Simulation summary

Calculations on hexagonal Ba3YB9O18 in P6_3/m with r2SCAN yield a C11 of 157 GPa, a C12 of 56.6 GPa, a C13 of 27.8 GPa, a C33 of 56.5 GPa and a C44 of 18.4 GPa.
Calculations on 3R-MoTe2 with r2SCAN + SOC (remark: The undoped crystal's own electrons and holes change the coefficient by 10 μV/K or more up to 10¹⁹ per cm³ at 900 K, and the second set's often at heavier doping and lower temperature too. Those values hang on the gap, and on giving electrons and holes the same relaxation time. r2SCAN usually makes a gap too narrow. HSE06 gives these bands a gap of 1.18 eV) yield an undoped electrical conductivity over relaxation time along the a axis at 600 K of 0.0024 ×10¹⁸ per Ω m s, an undoped electrical conductivity over relaxation time along the a axis at 900 K of 0.086 ×10¹⁸ per Ω m s, an undoped electrical conductivity over relaxation time along the c axis at 600 K of 0.0015 ×10¹⁸ per Ω m s and an undoped electrical conductivity over relaxation time along the c axis at 900 K of 0.051 ×10¹⁸ per Ω m s.
Calculations on trigonal Ti2Mo2S5Te3 in P3m1 (uniaxial strain ε = +1.5% along [1-100]) with r2SCAN+D3(BJ) yield a min. optical phonon freq. at Γ (imag. as negative) of 15.84 1/cm.
With r2SCAN+rVV10, we obtain for La2NiSb in Pnma a free-carrier plasma frequency of 0.81 eV, a Fermi velocity vF (rms) of 1.69 ×10⁵ m/s, an interconnect figure of merit ρλ of 140 ×10⁻¹⁶ Ω m², a ħω_p,min of 0.62 eV, a max. plasma freq. of 0.97 eV and a ρλ product along the best axis of 104 ×10⁻¹⁶ Ω m².
Calculations on Pd2AuSbSn in P3m1 with LDA yield a N(E) within ~0.2 eV of EF of 0.412 states/eV per atom.
With PBEsol, we obtain for Al5PAs4 in I-4 a min. optical phonon freq. at Γ (imag. as negative) of 111.0 1/cm, a ⟨ε∞⟩ of 9.267, a mean κ_lat (T = 300 K) of 41.72 W/m-K, an in-plane (⊥ c) lattice thermal conductivity at room temperature of 42.04 W/m-K, a c-axis component of the lattice thermal conductivity tensor at room temperature of 41.09 W/m-K and a mean phonon thermal conductivity κph at room temperature, excluding phonon-isotope scattering of 41.72 W/m-K.
Calculations on tetragonal Hf2TaNb5 in I4/mmm with r2SCAN yield a Hf 5d electron count per atom (filled states) of 2.9, an occupied Hf 5d band centre relative to EF of -1.51 eV, a Ta 5d electron count per atom (filled states) of 4.0, an occupied Ta 5d band centre relative to EF of -1.73 eV, a Nb 4d electron count per atom (filled states) of 4.3 and an occupied Nb 4d band centre relative to EF of -1.65 eV.
With r2SCAN, we obtain for cubic TaMoRe2 in Fm-3m a bulk modulus of 312 GPa.
With r2SCAN+rVV10, we obtain for monoclinic Zn2PdCl8 in C2/m an electron density-of-states effective mass of 15 m_0, a CB effective density of states at room temperature of 1.4e+21 cm⁻³, an E_CB2 − E_CB1 of 0.11 eV, a hole effective mass of 2.6 m_0, a DOS effective mass m*_DOS (holes) of 4.5 m_0 and an effective density of states for holes at room temperature of 2.4e+20 cm⁻³.
Calculations on tetragonal Ag2ZnSn in P4/mmm with r2SCAN yield a σ_abs/V for a small spherical nanoparticle in water at λ = 400–700 nm of 9.1 μm²/μm³ and a σ_abs/V for a small spherical nanoparticle in water at λ = 700–1350 nm of 2.0 μm²/μm³.
Calculations on a N–H defect pair (N_O–H_i) in anatase (TiO2) with HSE06 (remark: the host may rearrange around N_O–H_i(+8); N_O–H_i(+8) may not be converged; the host may rearrange around N_O(+7); N_O(+7) may not be converged) yield an E_bind (positive if bound) for N_O^7+ + H_i^+ ⇌ (N_O–H_i)^8+ of -0.44 eV.
Calculations on rhombohedral Sc4ZnAl3 in R-3m with r2SCAN yield a σ_abs/V for a small spherical nanoparticle in water at λ = 400–700 nm of 15 μm²/μm³ and a σ_abs/V for a small spherical nanoparticle in water at λ = 700–1350 nm of 2.8 μm²/μm³.